1. Sr₂MgAsPO₈ (space group R3m): MACE-MPA-0 (machine-learned potential) conventional cell volume (hexagonal axes, 39 atoms) 512.0 Å³
2. CdZnSe₂ (space group P4̄m2): revPBE conventional cell volume 108.7 Å³, number of formula units Z 1, volume per atom 27.18 Å³
3. Fe₅Co₃ (space group Im3̄m): MACE-MPA-0 (machine-learned potential) conventional cell volume (16 atoms) 187.2 Å³
4. RuPdSi₂ (space group P2₁): DFT (r2SCAN) conventional cell volume 106.0 Å³, number of formula units Z 2
5. Mg₂AsI (space group R3m): vdW-DF conventional cell volume (hexagonal axes) 408.5 Å³, number of atoms in the cell 12
6. CsHS₃ (space group P2₁): BEEF-vdW conventional cell volume 305.8 Å³, number of atoms in the cell 10
7. Li₂ZnSi (space group P6₃/mmc): DFT (PBE) conventional cell volume 126.2 Å³, number of atoms in the cell 8
8. ZrNbC₂ (space group R3̄m): SevenNet-0 (machine-learned potential) conventional cell volume (hexagonal axes, 12 atoms) 146.6 Å³
9. SbSe₂ (space group R3̄m): rVV10 conventional cell volume (hexagonal axes) 492.4 Å³, number of atoms in the cell 18, volume per atom 27.35 Å³
10. Rb₂SiOSe₂ (space group C2/m): r2SCAN+rVV10 conventional cell volume (24 atoms) 705.8 Å³
11. EuNbO₂N (space group P4/mmm): DFT (r2SCAN) conventional cell volume (Z = 1) 65.50 Å³
12. BaSrNBr (space group R3m): hybrid DFT (HSE06) conventional cell volume (hexagonal axes) 318.2 Å³, number of formula units Z 3
13. Ho4Mn3B6 (space group R-3m): DFT (PBE) conventional cell volume (hexagonal axes, Z = 3) 518.7 Å³, volume per atom 13.30 Å³
14. TiSeHBr (space group R3m): r2SCAN+D3(BJ) conventional cell volume (hexagonal axes, 12 atoms) 200.3 Å³, volume per atom 16.69 Å³
15. ordered Sc₄.₅Al₁.₅N (space group P3̄m1): TM conventional cell volume 257.6 Å³, number of atoms in the cell 14
16. Y3GaO6 (space group Ia-3): DFT (r2SCAN) conventional cell volume (80 atoms) 1090 Å³
17. Sn₃Ge₅ (space group Pm): GFN1-xTB (tight binding) conventional cell volume 434.6 Å³, number of formula units Z 2, volume per atom 27.16 Å³
18. KNi₂Se₂ (space group I4/mmm): hybrid DFT (HSE06) (remark: doubtful: it relaxed to a cell whose proportions differ from the given one's by over 8%) conventional cell volume 205.3 Å³, number of atoms in the cell 10, volume per atom 20.53 Å³
19. ScY₂LuO₆ (space group P3m1): DFT (r2SCAN) conventional cell volume (Z = 1) 127.0 Å³
20. ZrSb2 (space group P4/nmm): TPSS conventional cell volume (Z = 2) 146.6 Å³
21. CaMnSe2 (space group P3m1): r2SCAN+rVV10 conventional cell volume (Z = 1) 103.1 Å³
22. YAlO3 (space group R-3c): DFT (PBE) conventional cell volume (hexagonal axes) 311.8 Å³, number of formula units Z 6, volume per atom 10.39 Å³
23. Sc2InSe (space group R-3m): DFT (r2SCAN) conventional cell volume (hexagonal axes, 12 atoms) 269.8 Å³, volume per atom 22.48 Å³
24. K5CaGeO4(PO4) (space group P21): hybrid DFT (HSE06) conventional cell volume (Z = 2) 540.2 Å³